Calculations on GaTi$_2$Sb$_3$ (space group P-4m2) with r2SCAN yield a unscreened plasma energy of free electrons of 3.55 eV, a least unscreened plasma energy over polarisations of 1.70 eV, a lowest plasmon of 16.86 eV, a sunlight absorbed by an opaque piece of 48 %, a daylight through a 10 nm film of 17 % and a width of hyperbolic range of 0.00 eV.